First-principles data

Nb6 Ni1 Sn1 [Pm-3, no. 200]; r2SCAN meta-GGA; net moment: 2.19 μB/formula unit
Ac1 Pt1 S3 Y1 [Cmcm, no. 63]; r2SCAN meta-GGA; total magnetic moment: 0.00 μB per formula unit
Ba2 O6 Sr1 Te1 [C2/m, no. 12]; r2SCAN meta-GGA; magnetic moment: 0.00 μB/formula unit
Ag5 Hg1 In1 Pd1 [P4/mmm, no. 123]; r2SCAN meta-GGA; net moment m per formula unit: 0.00 μB
rock-salt zinc selenide; r2SCAN meta-GGA; total magnetic moment: 0.00 μB per formula unit
CaTh3C6 [R3c]; r2SCAN meta-GGA; net moment per formula unit: 0.00 μB
Li8TaNb7O24 [R3]; r2SCAN meta-GGA; total magnetic moment: 0.00 μB/formula unit
Br3 Cl1 O3 S2 [P-1, no. 2]; PBE+D3; net magnetic moment: 0.00 μB/formula unit
Hg3 Mg1 Na2 [P63/mmc, no. 194]; r2SCAN meta-GGA; net moment per formula unit: 0.00 μB
Ce1 H7 Ni4 Pd1 [F-43m, no. 216]; r2SCAN meta-GGA; net moment m per formula unit: 0.96 μB
Cr2 Cu5 O10 [P-1, no. 2]; r2SCAN+U+rVV10; magnetic moment: 0.00 μB/formula unit
tetrataenite (NiFe); DFT (PBEsol); net moment: 3.15 μB/formula unit
La4Mo2O11 [P42/n]; r2SCAN+U; magnetic moment: 0.00 μB per formula unit
Ba4 Mn5 O18 Rb2 Te1 [R-3m, no. 166]; r2SCAN+U (remark: the magnetic order is undecided); total spin moment: 3.0 μB per formula unit
Cr2 Ni1 O6 [P-1, no. 2]; r2SCAN+U; total magnetic moment: 0.00 μB per formula unit
Al10 O19 Si2 [Cmc21, no. 36]; HSE06 hybrid DFT; net moment per formula unit: 0.00 μB
FePt (iron platinum) [Imm2, no. 44]; DFT (PBEsol) (remark: another spin order may be lower); total spin moment: 3.17 μB per formula unit
Li1 Mn2 Si2 Te6 [P312, no. 149]; r2SCAN meta-GGA; magnetic moment: 9.00 μB/formula unit
As2 Cu2 Eu1 Sr1 [P-3m1, no. 164]; r2SCAN meta-GGA (remark: another spin order may be lower); total magnetic moment: 7.01 μB per formula unit
Ba2 Cd1 Na6 O6 [P-31m, no. 162]; r2SCAN+rVV10; total spin moment per formula unit: 0.00 μB
BaRhF6 (barium hexafluororhodate(IV)) [R-3m, no. 166]; SOGGA; magnetic moment: 1.00 μB per formula unit
Ba1 O2 Rb2 [P-3m1, no. 164]; r2SCAN+rVV10; total magnetic moment: 0.00 μB per formula unit
Al2 Ga3 K1 P6 Sn1 [R3m, no. 160]; HSE06 hybrid DFT; total magnetic moment per formula unit: 0.00 μB
Li2BAsO4 [Cc]; r2SCAN meta-GGA; net moment per formula unit: 0.00 μB
As2 La1 Ru2 [I4/mmm, no. 139]; r2SCAN+rVV10; net moment m per formula unit: 0.00 μB
Li2GeF6 (lithium hexafluorogermanate) [P321, no. 150]; r2SCAN meta-GGA; net magnetic moment: 0.00 μB per formula unit
Np3 O8 Pu1 [Pm-3m, no. 221]; r2SCAN meta-GGA; net magnetic moment: 7.00 μB per formula unit
YP5 [P21/m]; r2SCAN+rVV10; magnetic moment per formula unit: 0.00 μB
Ti3Sn9O16 [C222]; r2SCAN meta-GGA; net magnetic moment: 0.00 μB per formula unit
TaHS2 [R3m]; r2SCAN+rVV10; magnetic moment per formula unit: 0.00 μB
Lu2 N1 Nb3 [P4/nmm, no. 129]; r2SCAN meta-GGA; total spin moment per formula unit: 0.16 μB
Cu1 Ni1 Rh4 [P3m1, no. 156]; vdW-DF-cx (remark: another spin order may be lower); magnetic moment: 1.54 μB/formula unit